Computed values

## M'-LuTaO4, biaxially strained by +0.75% in the (010) plane
PET-MAD-S 1.6+D3(BJ) (machine-learned potential) results
strain energy per atom: 1.460 meV per atom
average of the two in-plane principal stresses (tension taken as positive): 2.616 GPa

## tetragonal Si3CGe2 in I-4m2, No. 119
DFT (LDA) results
atomic volume: 17 Å³ per atom

## orthorhombic Sc3SiS2 in Immm, No. 71
linear response in r2SCAN results
λ: 0.23

## monoclinic Sb(HF2)F4 in C2/m, No. 12
DFT-HSE06 results
theoretical smallest direct gap: 7.08 eV
theoretical Eg (with SOC): 6.79 eV
theoretical direct gap Eg,dir with spin-orbit coupling included: 7.09 eV

## Ca2GeBr6 in P-31m
r2SCAN+rVV10 results
energy spacing of the two uppermost valence bands: 1.20 eV

## monoclinic Er2Fe2Si2C in C2/m, No. 12
DFT-r2SCAN results
largest local spin moment inside an atomic sphere, neglecting 4f moments: 1.36 Bohr magnetons

## tetragonal Nb5GaSb2 in I4/mcm, No. 140
DFT-r2SCAN results
L* value: 78
colour parameter a*: 1
b* value: 3
chroma C*: 3

## orthorhombic SrInGa2 in Pnma, No. 62
DFT-r2SCAN results
real part of the dielectric function at 633 nm: 4.3
imaginary part of the dielectric function at 633 nm: 28

## monoclinic Ta2O5 in Cm, No. 8, hole carriers
r2SCAN + spin-orbit coupling results
maximum PF/τ at 300 K: 14 ×10¹⁰ W/(m K² s)
maximum PF/τ at 600 K: 24 ×10¹⁰ W/(m K² s)
maximum PF/τ at 900 K: 27 ×10¹⁰ W/(m K² s)

## hexagonal LaPtGa in P63/mmc, No. 194
DFT-r2SCAN results
Ga quadrupolar coupling magnitude: 64.9 MHz
highest ν_NQR(Ga): 32.5 MHz

## Li4Ni3SnO8 in C2/m
r2SCAN+U results
electron effective mass m*: 3.20 m_e

## Zr4NiBi2 in I4/mcm
DFT-r2SCAN results
λ at the reflectance dip: 450 nm
R at the reflectance dip: 42 %

## tetragonal LaTi2Pt2 in I4/mmm, No. 139
DFT-r2SCAN results
PDOS(EF) of lanthanum 5d orbitals per eV per atom of La: 1.12
PDOS(EF) of lanthanum 4f orbitals per eV per atom of La: 0.11
PDOS(EF) of titanium 3d orbitals per eV per atom of Ti: 0.83
PDOS(EF) of platinum 5d orbitals per eV per atom of Pt: 0.13

## trigonal CeScI6 in P-31m, No. 162
r2SCAN+rVV10 results
Ce-site μ_spin magnitude (incl. SOC): 1.02 Bohr magnetons
net spin magnetisation including spin-orbit coupling: 0.99 μB per formula unit

## rhombohedral BiHgO3(11-20) in R3, No. 146
r2SCAN+rVV10 results
surface ionization potential (semilocal DFT): 5.97 eV
E_vac − E_CBM (semilocal DFT): 4.95 eV

## hexagonal Mg3Pt in P63cm, No. 185
DFT-r2SCAN results
average interband ε₂ between 800 and 2500 nm: 33

## orthorhombic Yb3Pd4Ge4 in Immm, No. 71
DFT-r2SCAN results
E_form: -0.8 eV per atom

## Pd2AgAu3In3 in P-62m
DFT-r2SCAN results
L* value: 82
colour parameter a*: 9
b* value: 7
chroma C*: 12

## monoclinic Fe3CoSi8 in C2/m, No. 12, partner: SrTiO3(001), face: (0 1 0)
a learned potential, on a structure that it relaxed and DFT didn't results
adhesion energy per unit area on SrTiO3(001) from a machine-learned interatomic potential (geometry optimized with the same potential, not DFT): 2.02 J/m^2
wetting ratio with the (001) surface of SrTiO3 predicted by a machine-learning force field on a geometry optimised by that force field and not by DFT: 0.46

## single-layer molybdenum disulfide/scandium(0001)
r2SCAN+rVV10 results
remark: the sheet didn't stay whole
energy per unit area to separate the interface into unrelaxed slabs: 2.43 J/m^2
interlayer spacing at the contact: 2.11 angstrom
WF of the contact: 3.70 eV
sheet-induced vacuum level shift: 1.13 eV

## tetragonal Ba5Sr4 in I4/mmm, No. 139
DFT-r2SCAN results
Drude plasma energy ħΩ_p: 1.63 eV
rms electron group velocity at EF: 2.91 ×10⁵ m/s
bulk resistivity × electron mean free path: 58.4 ×10⁻¹⁶ Ω m²
lowest free-carrier plasma energy: 1.41 eV
plasma frequency along the direction where it is highest: 2.01 eV
electrical resistivity times electron mean free path (ρ·λ) for transport along the best axis: 39.0 ×10⁻¹⁶ Ω m²

## tetragonal Re3Si4 in I4/mmm, No. 139, P = 8 GPa
DFT-PBEsol results
remark: without LO-TO splitting
highest phonon wavenumber at q = 0 (without LO–TO splitting): 452 cm⁻¹

## trigonal ZrTiInN in P-3m1, No. 164
DFT-r2SCAN results
small-sphere absorption in water over the 400–700 nm range: 15 μm²/μm³
small-sphere absorption in water over the 700–1350 nm range: 4.3 μm²/μm³

## monoclinic Cr4OF11 in C2, No. 5
r2SCAN+U results
upper limit of the energy barrier to polarisation reversal: 56.9 meV per atom

## BaSi2O5 in Pnma, holes
HSE06 + spin-orbit coupling results
thermopower S with 1e+18 carriers/cm³ at 900 K: 845 uV/K
thermopower S with 1e+19 carriers/cm³ at 900 K: 647 uV/K
thermopower S with 1e+20 carriers/cm³ at 900 K: 448 uV/K
thermopower S with 1e+21 carriers/cm³ at 900 K: 249 uV/K

## triclinic Na2B2Se7 in P-1, No. 2, neutral V_Se (site 2 of 4), pure-element reservoirs, 44-atom supercell
DFT-r2SCAN results
ΔEf: 0.9 eV

## rhombohedral Al6Ge5 in R-3c, No. 167, P_Ge, 12c site (0, 0, 0.14), most favorable growth conditions for this defect
r2SCAN with HSE06 band edges results
defect formation energy at the valence band maximum (q = +1): 0.47 eV
defect formation energy at the valence band maximum (q = 0): 1.29 eV

## orthorhombic Rb2Mn3S4 in Ibam, No. 72
r2SCAN+rVV10 results
shortest Mn–S bond length: 2.38 angstrom
shortest Rb–S bond length: 3.41 angstrom

## monoclinic KSn(C2O4)F in P21/c, No. 14
r2SCAN+rVV10 results
modulus of rigidity: 11.8 GPa
Young's modulus: 29.8 GPa
Poisson's coefficient ν: 0.26
density: 3.41 g/cc
bulk modulus of elasticity: 19.6 GPa
AU: 3.1

## monoclinic InAl3P2SbAs in Cm, No. 8, biaxially strained by -2% in the (100) plane
DFT-PBEsol results
remark: doubtful
electron effective mass m*: 0.32 m_e

## orthorhombic Sc3Ni in Immm, No. 71
DFT-r2SCAN results
avg. Bader vol. (Sc): 15.4 Å³
avg. Bader vol. (Ni): 29.5 Å³

## orthorhombic ZnNiVO(PO4)2 in Pnma, No. 62
r2SCAN+U results
main component Vzz of the EFG tensor at Zn: 3.29 ×10²¹ V/m²
electric field gradient asymmetry η at the zinc nucleus: 0.01
Zn quadrupolar coupling magnitude: 9.71 MHz
highest ν_NQR(Zn): 2.91 MHz
main component Vzz of the EFG tensor at Ni: -3.48 ×10²¹ V/m²
electric field gradient asymmetry η at the nickel nucleus: 0.59